DFT results

[r2SCAN meta-GGA] La2Ag3Au (Pmm2): cell volume (6 atoms) = 147.8 Å³, volume per atom = 24.63 Å³